First-principles data

carbon diselenide (CSe2) (P-3m1, #164) by PET-OMat-S (machine-learned potential) (remark: doubtful: it includes the strain energy of another functional's geometry) → energy relative to the Cmce structure 657.5 meV/atom